DFT results

Crystal	Symmetry	System	Theory	Cell volume per atom [A^3/atom]
Ni4Co2FeMn	Pmm2, No. 25	ε_[001] = +1%, uniaxial	MEAM (force field)	11.3
ordered PbZr0.5Ti0.5O3	P4mm, No. 99	biaxially strained by -1.2% in the (100) plane	PBEsol	13.2
K2As	P4_2/mnm, No. 136	-	HSE06	37.9
Ca4P2Te	C2/m, No. 12	-	HSE06	33.6